[r²SCAN+rVV10] Ba₆Hf₅S₁₆ (I4/mmm): volume of the unit cell = 1366 Å³, number of atoms in the cell = 54
[r²SCAN+SOC] Cd₂HgMgS₄ (Pmm2): volume of the unit cell = 197.9 Å³, number of formula units Z = 1, volume per atom = 24.73 Å³
[DFT-PBEsol] Sr₂NbZrO₆ (P4/mmm): volume of the unit cell = 135.4 Å³, number of atoms in the cell = 10
[r²SCAN0] CaIrO₃ (calcium iridate) (Cmcm): volume of the unit cell (20 atoms) = 222.2 Å³
[r²SCAN+D3(BJ)] anatase IrO2 (I41/amd): volume of the unit cell (Z = 4) = 143.7 Å³
[r²SCAN+rVV10] InSe₃ (P1): volume of the unit cell (Z = 2) = 231.2 Å³
[MACE-MPA-0 (machine-learned potential)] LaYGa₂O₆ (P4/mmm): volume of the unit cell = 116.6 Å³, number of formula units Z = 1, volume per atom = 11.66 Å³
[r²SCAN+U] MoO2 (Pnma): volume of the unit cell = 428.8 Å³, number of atoms in the cell = 36